Simulation summary

compound, space group, theory, mean atomic volume [Å³/atom]
K2EuI4, No. 55, r2SCAN+rVV10, 43